Simulation summary

Al$_5$LaPt$_2$ [Immm]
functional: DFT-r2SCAN
shear modulus G: 60 GPa
tensile modulus: 152 GPa

GaRh$_4$SiZn$_2$ [P4/mmm]
functional: DFT-r2SCAN
ρλ product along the least favorable axis: 20.8 ×10⁻¹⁶ Ω m²